Computed values

Compound  Symmetry  Case  Functional  Zero-phonon line (ZPL) for electron capture at q = -1 [eV]  Relaxation energy for electron capture in charge state -1 [eV]  ⟨ħω⟩ (e⁻ capture, initial q = -1) [meV]  HR factor S, lower limit (e⁻ capture, charge state -1)  Configuration-coordinate crossing-point barrier for electron capture by the -1 charge state [eV]
MgZn2O3  #44  missing Zn atom (v_Zn)  r2SCAN with HSE06 band edges  1.00  0.71  57  12.4  0.03